optB88-vdW predicts that rhombohedral Pd3SeS5 in R3 (under biaxial strain of +2% in the (0001) plane) has a density of states within about 0.2 eV of the Fermi level of 0.357 states/eV per atom.
r2SCAN gives hexagonal PdZr2As2 in P63/mmc (remark: metallic, and in good metals electrons carry most of the heat) a bulk over shear modulus of 2.65, a longitudinal sound speed of 5.22 km/s, a transverse sound speed of 2.62 km/s, a mean sound speed of 2.93 km/s, a Debye temperature of 328 K and a minimum lattice thermal conductivity of 0.82 W/(m K).
r2SCAN+rVV10 predicts that monoclinic MgRbSbSe3 in P21/m has an electrons per atom (filled shells, Rb 4p) of 6.0, a band centre from the valence band top (filled shells, Rb 4p) of -10.69 eV, an electrons per atom (filled shells, Sb 5s) of 1.9, a band centre from the valence band top (filled shells, Sb 5s) of -7.89 eV, an electrons per atom (filled shells, Sb 5p) of 2.4 and an electrons per atom (filled shells, Se 4p) of 4.9.
r2SCAN predicts that tetragonal Sn2NiCoLa6 in I4/mmm has a colour CIELAB (L*) of 75, a colour CIELAB (a*) of 2, a colour CIELAB (b*) of -5 and a colour CIELAB (C*) of 6.
r2SCAN predicts that triclinic ScRbHBP2O9 in P-1 has an electrons per atom (filled shells, B 2p) of 1.1, a band centre from the valence band top (filled shells, B 2p) of -6.49 eV, an electrons per atom (filled shells, P 3p) of 1.1, a band centre from the valence band top (filled shells, P 3p) of -5.07 eV, an electrons per atom (filled shells, O 2p) of 5.0 and a band centre from the valence band top (filled shells, O 2p) of -2.79 eV.
r2SCAN gives tetragonal SnPd2Mg3 in P4/mmm an interband ε2 (3 eV) of 7.5 and an interband ε2 (5 eV) of 3.8.
r2SCAN+rVV10 with HSE06 band edges gives Br vacancy in C21H14BrClN2 in P-1 (remark: further charges may be stable) a transition level above valence band (0/-1) of 3.17 eV and a transition level below conduction band (0/-1) of 0.84 eV.
r2SCAN gives Sc3Ru3GeP2 in P-62m a bulk modulus of 179 GPa.
PBEsol predicts that orthorhombic Ba3Ge4 in Immm has a density of states within about 0.2 eV of the Fermi level of 0.568 states/eV per atom.
PBEsol gives Nb2Pd in P4/nmm a volume of 16.6 Å³ per atom.
r2SCAN and r2SCAN+rVV10 predicts that orthorhombic HgMgSe2 in Pmn21 (remark: signs depend on the cell's orientation) has an ions' part of the Pockels coefficient (r13) of 6.63 pm/V, an ions' part of the Pockels coefficient (r51) of 5.19 pm/V, an ions' part of the Pockels coefficient (r23) of -3.22 pm/V, an ions' part of the Pockels coefficient (r42) of -1.62 pm/V and an ions' part of the Pockels coefficient (r33) of 0.68 pm/V.
r2SCAN predicts that the neutral nickel vacancy (V(Ni)) in orthorhombic Pt3Ni7 in Pmm2 has a change of the net moment by a vacancy of -0.90 μB.
HSE06 predicts that tetragonal LiRbS in P4/nmm has a computed band gap of 3.84 eV.
PBEsol+U+SOC predicts that tetragonal Cd4SSe2Te in P-4m2 has a lowest optical phonon at the zone centre (negative if imaginary) of 31.23 cm⁻¹.
HSE06 gives C14 Zn2Ti in P63/mmc (remark: doubtful: it includes the strain energy of another functional's geometry) a formation energy of -0.23 eV per atom.
r2SCAN+rVV10 predicts that Cs2HgO2(001)/SnF4(001) has a work of separation of 0.38 J/m², a shortest distance across of 2.90 Å and an interface dipole of -3.93 eV.
r2SCAN gives Al3B2P3Sb2 in R3m (on the lattice of Al3B2P3As2) (remark: doubtful: the result may have an error that comes from the set-up or the analysis) a mean distance from the Sb site to its first shell of neighbours of 2.296 Å.
r2SCAN+rVV10 predicts that trigonal PdSeS in P3m1 has a colour CIELAB (L*) of 85, a colour CIELAB (a*) of -3, a colour CIELAB (b*) of -1 and a colour CIELAB (C*) of 3.
HSE06 predicts that monoclinic ZrAg2Ca2Se4S in Cm has a mean distance from the Ca site to its 7 nearest neighbours of 3.069 Å.
r2SCAN gives monoclinic Ir7Sc3Si4 in C2/m a volume of 15.2 Å³ per atom.
PET-OMAD-S (machine-learned potential) predicts that tetragonal Cu2Ni in I4/mmm (-2.4% uniaxial deformation along [110], cell otherwise fixed) has an energy relative to the unstrained cell of 4.397 meV/atom and a uniaxial stress, positive in tension of -5.550 GPa.
r2SCAN predicts that hexagonal SnBaGe in P63/mmc has a field gradient Vzz (Sn) of -11.5 ×10²¹ V/m², a field gradient's asymmetry (Sn) of 0.00, a field gradient Vzz (Ge) of -4.27 ×10²¹ V/m², a field gradient's asymmetry (Ge) of 0.00, a quadrupole coupling size (Ge) of 20.2 MHz and a highest NQR line (Ge) of 3.37 MHz.
r2SCAN+rVV10 gives nickel replacing palladium (Ni(Pd)) (6-fold site) in trigonal AlPdLu in P31m (1 out of 9) a substitution energy of 0.66 eV.
v2-sregTM gives trigonal Hf5S2Se6Te2 in P3m1 a computed band gap of 0.00 eV.
r2SCAN+rVV10 shifted to the HSE06 gap predicts that Sr3CaPa2P6 in C2/m has a refractive index at long wavelengths of 3.19, an electronic permittivity of 10.2, a refractive index at 589 nm of 4.14, a birefringence at long wavelengths of 0.207, a birefringence at 589 nm of 0.826 and an onset of direct absorption at 1 per μm of 1.71 eV.
r2SCAN+rVV10 predicts that 1L-MoSeTe/1L-ZnPS3 has a binding energy of 15.29 meV/Å², a spacing of 3.738 Å and an interface dipole of 0.048 eV.
r2SCAN gives trigonal TcSr2LiH6 in P-3m1 a mean Bader charge (Li) of 0.85 e, a mean Bader charge (Sr) of 1.47 e, a mean Bader charge (Tc) of 0.01 e and a mean Bader charge (H) of -0.63 e.
HSE06 predicts that Al2Ga3N4P in Imm2 has a formation energy of -0.70 eV per atom.
HSE06 gives interstitial hydrogen (H(i)) in monoclinic barium hexachloroplatinate in C2/c a transition level above valence band (+1/0) of 2.16 eV, a transition level below conduction band (+1/0) of 0.94 eV, a transition level above valence band (0/-1) of 2.59 eV and a transition level below conduction band (0/-1) of 0.51 eV.
r2SCAN gives monoclinic Ga11ZnCo4 in P2/m a shear modulus of 67 GPa and a Young's modulus of 168 GPa.
r2SCAN+U predicts that tetragonal FeNiMg14O16 in P4/mmm has an electron mass (along c) of 49 m_e.
r2SCAN with HSE06 band edges gives the arsenic vacancy (V(As)) in cubic Ga4As3P in P-43m a transition level above valence band (+3/+1) of 0.01 eV, a transition level below conduction band (+3/+1) of 1.66 eV, a transition level above valence band (+1/-1) of 0.70 eV, a transition level below conduction band (+1/-1) of 0.97 eV, a transition level above valence band (-1/-2) of 1.57 eV and a transition level below conduction band (-1/-2) of 0.10 eV.